Calculated properties

formula  functional  unit cell volume (Z = 4) [Å³]
NaCl-type CdS  DFT (PBEsol)  156.9